Simulation summary

| Crystal | Symmetry | Method | Remark | Formation energy [eV per atom] |
|---|---|---|---|---|
| Sr2RhCoSi2 | P-4m2 | LDA | doubtful: it includes the strain energy of another functional's geometry | -0.67 |
| MgIn₂As₂ | No. 194 | PET-OMat-S (machine-learned potential) | - | -0.26 |